formula & symmetry & functional & magnetic moment [μB/formula unit] \\
\hline
Sc2HfN3 & P4/nmm & LAK & 0.00 \\